Crystal & Symmetry & Functional & Result \\
\hline
Lu$_{2}$GaAlO$_{6}$ & C2/m, #12 & MACE-MPA-0 (machine-learned potential) & volume of the conventional unit cell (20 atoms) 223.9 Å³ \\
VO2 & I4/m & r2SCAN+U & volume of the conventional unit cell 288.7 Å³; number of atoms in the cell 24 \\
ilmenite-type AgSbO$_{3}$ & - & r2SCANh & volume of the conventional unit cell (hexagonal axes, 30 atoms) 411.9 Å³ \\
Hf$_{2}$Sn & I4/mcm, #140 & MACE-MPA-0 (machine-learned potential) & volume of the conventional unit cell 263.1 Å³; number of atoms in the cell 12 \\
wolframite-type ScTaO$_{4}$ & - & PBEsol & volume of the conventional unit cell 139.2 Å³; number of atoms in the cell 12; volume per atom 11.60 Å³ \\
AuCu3Sn4 & P2/m & PBE & volume of the conventional unit cell 164.1 Å³; number of formula units Z 1 \\
TiCl$_{4}$ & P2$_{1}$/c, #14 & optB88-vdW & volume of the conventional unit cell (20 atoms) 577.6 Å³ \\
Pt$_{2}$NiAgCo$_{8}$ & P2/m, #10 & EAM (force field) & volume of the conventional unit cell 145.5 Å³; number of atoms in the cell 12; volume per atom 12.12 Å³ \\
CuCd$_{2}$GaTe$_{4}$ & I$\bar{4}$2m, #121 & PBEsol & volume of the conventional unit cell (Z = 2) 484.5 Å³; volume per atom 30.28 Å³ \\
Mo$_{3}$TaSe$_{6}$Te$_{2}$ & P2/m, #10 & r2SCAN+rVV10 & volume of the conventional unit cell 268.2 Å³; number of atoms in the cell 12 \\
MnOsSi$_{2}$ & Fm$\bar{3}$m, #225 & r2SCAN & volume of the conventional unit cell (Z = 4) 188.5 Å³ \\
YIr$_{2}$Ga$_{2}$ & I4/mmm, #139 & HSE06 & volume of the conventional unit cell 177.4 Å³; number of formula units Z 2; volume per atom 17.74 Å³ \\
BaSrPdH$_{6}$ & Aea2, #41 & r2SCAN & volume of the conventional unit cell 472.3 Å³; number of formula units Z 4 \\
CuHg$_{2}$AlSe$_{2}$S$_{2}$ & Fmm2, #42 & PBEsol & volume of the conventional unit cell 737.5 Å³; number of formula units Z 4 \\
WPd$_{8}$ & I4/mmm, #139 & GFN1-xTB (tight binding) & volume of the conventional unit cell (Z = 2) 283.3 Å³ \\
MgCdBe$_{2}$Se$_{4}$ & I$\bar{4}$2m, #121 & r2SCAN+rVV10 & volume of the conventional unit cell 347.4 Å³; number of atoms in the cell 16 \\
IrB & Cmcm & CHGNet 0.3.0 (machine-learned potential) & volume of the conventional unit cell 84.51 Å³; number of formula units Z 4 \\
ordered Sb$_{2}$S$_{0.5}$Se$_{0.5}$Te$_{2}$ & No. 8 & PBEsol+D3(BJ) & volume of the conventional unit cell 557.2 Å³; number of atoms in the cell 20 \\
layered LiRhO2 & R-3m & r2SCAN & volume of the conventional unit cell (hexagonal axes) 112.8 Å³; number of formula units Z 3 \\
Rb$_{2}$ZrCl$_{4}$Br$_{2}$ & I4/mmm, #139 & PBEsol & volume of the conventional unit cell 546.8 Å³; number of formula units Z 2 \\
Li$_{2}$BiAsF$_{12}$ & P$\bar{1}$, #2 & PBE & volume of the conventional unit cell 228.0 Å³; number of formula units Z 1 \\
HfZr$_{2}$N & Immm, #71 & PBEsol & volume of the conventional unit cell 140.9 Å³; number of formula units Z 2 \\
Tl$_{2}$CdSiTe$_{4}$ & I$\bar{4}$2m, #121 & PBEsol & volume of the conventional unit cell 484.6 Å³; number of atoms in the cell 16 \\
MnCu$_{2}$ & Immm, #71 & PBEsol & volume of the conventional unit cell (Z = 2) 71.95 Å³ \\